With PET-OMat-S (machine-learned potential), we obtain for Ga₄BiSb₃S₈ (space group R-3m) a volume of the unit cell (hexagonal axes) of 1126 Å³ and a number of formula units Z of 3.
With r²SCAN+rVV10, we obtain for VF4 (space group Pmna) a unit cell volume of 121.0 Å³ and a number of formula units Z of 2.
With TM, we obtain for TiZn (space group Cmmm) a unit cell volume of 60.14 Å³ and a number of formula units Z of 2.
Calculations on Hf₃TiBi₂P₂ (space group P3m1) with DFT (r2SCAN) yield a unit cell volume (8 atoms) of 165.2 Å³ and a volume per atom of 20.65 Å³.
Calculations on AuIn (space group P-3m1) with MACE-MPA-0 (machine-learned potential) yield a unit cell volume (4 atoms) of 97.26 Å³.
With DFT (PBEsol), we obtain for V₃BC₃ (space group Imm2) a unit cell volume of 109.2 Å³ and a number of formula units Z of 2.
Calculations on yttrium dicarbide (space group Cmmm) with hybrid DFT (HSE06) (remark: doubtful: the cells may differ in a second way, such as a distortion that only some of them made, so their differences needn't come from the stated change) yield a unit-cell volume (6 atoms) of 65.08 Å³ and a volume per atom of 10.85 Å³.
With DFT-LDA, we obtain for Ge₃Si₂C (space group I-4m2) a volume of the unit cell (Z = 2) of 209.8 Å³.
With DFT (r2SCAN), we obtain for Na₂Pd₃S₄ (space group Immm) a unit cell volume (18 atoms) of 334.6 Å³.
With r²SCAN+rVV10, we obtain for CaCo₂Sn₇ (space group I4/mmm) a unit-cell volume (20 atoms) of 433.6 Å³.
Calculations on Zn₂GeS₄ (space group I-42m) with HSE06+D3 yield a volume of the conventional unit cell (14 atoms) of 287.3 Å³.
With DFT (PBEsol), we obtain for Hg6TeSSe4 (space group Cm) a unit-cell volume (Z = 2) of 703.2 Å³ and a volume per atom of 29.30 Å³.